First-principles data

- monoclinic Tl$_5$IF$_4$ (space group #12): DFT-HSE06 computed band gap 2.51 eV
- monoclinic Sn$_3$Ge$_5$Se$_2$Te$_6$ (space group #8): WC computed band gap 0.00 eV
- barite-type CrBaO$_4$, structure relaxed at the r²SCAN level: HISS computed band gap 5.02 eV [lab value: band gap = 2.6 eV]
- hexagonal ZnNiZr (space group #189): DFT-r2SCAN computed band gap 0.00 eV
- rhombohedral Cd$_2$Pb$_2$SSe$_3$ (space group #160): HSEsol computed band gap 0.86 eV
- tetragonal OsNaCsO$_4$ (space group #82), -0.5% (100) biaxial strain: DFT-HSE06 computed band gap 2.56 eV
- rhombohedral BiY$_3$K$_4$O$_8$ (space group #166): DFT-HSE06 computed band gap 3.95 eV
- tetragonal Ga$_4$Au$_4$Pd$_3$NiPt$_4$ (space group #107): HSE12s computed band gap 0.00 eV
- monoclinic MoWY$_2$Si$_2$C (space group #8), uniaxial strain ε = +2% along [001]: DFT-r2SCAN computed band gap 0.00 eV
- monoclinic RuNiGe$_2$ (space group #11): HISS+SOC computed band gap 0.00 eV
- Li2Al2Ta2O9 (space group P-3c1): DFT-HSE06 computed band gap 5.34 eV
- cubic Rh$_2$Ti$_4$N (space group #227): DFT-r2SCAN computed band gap 0.00 eV